* MnVO4 (I41md): PBE+U total magnetic moment per formula unit 4.00 μB
* Hf3AlN (Cmcm): r²SCAN net moment 0.00 μB/formula unit
* CoNi5 (P4/mmm): r²SCAN net magnetic moment 5.43 μB per formula unit
* lanarkite-type Pb2O(SeO4): GGA-PBE magnetic moment per formula unit 0.00 μB
* LiCuMn3Se4 (P3m1): r²SCAN magnetic moment 0.00 μB/formula unit
* Zr3Al2C2 (R-3m): r²SCAN (remark: the magnetic order is undecided) net moment 0.68 μB/formula unit
* ScAl7O12 (R3c): r²SCAN total spin moment per formula unit 0.00 μB
* NaSc2InSe4 (C2/m): HSEsol total magnetic moment per formula unit 0.00 μ_B
* CAsON2S2F5 (P21/c): r²SCAN magnetic moment per formula unit 0.00 μB
* Y2Mn3CoSi4 (P-4m2): PBEsol+SOC (remark: another spin order may be lower) magnetic moment per formula unit 4.84 μB
* LaTe3 (Cmcm): r2SCAN+rVV10 net moment per formula unit 0.00 μB
* schneiderhöhnite (Fe4As5O13): r2SCAN+U (remark: the magnetic order is undecided) total spin moment 4.00 μB per formula unit
* TiCoNiAl (F-43m): r2SCAN+rVV10 total magnetic moment per formula unit 2.01 μB
* CuGeSiO5 (Imm2): r²SCAN magnetic moment 0.00 μB/formula unit
* Sr2RuTaO6 (C2/m): r²SCAN net magnetic moment 1.0 μB per formula unit
* pyrite-type RhSe2: HSE total magnetic moment per formula unit 1.0 μB